DFT results

crystal & symmetry & functional & remark & volume of the conventional unit cell (Z = 4) [Å³] & volume per atom [Å³] \\
\hline
ZnSiO$_{3}$ & C2/m, #12 & rigid-ion Morse (force field) & doubtful: it relaxed to a cell whose proportions differ from the given one's by over 8% & 215.8 & 10.79 \\